Calculated properties

NbW2B6 [R-3m] by HISS (remark: doubtful: the cell and its end members may not have kept one structure) => energy of mixing from NbB2 and WB2 in the P6/mmm structure -30.25 meV/atom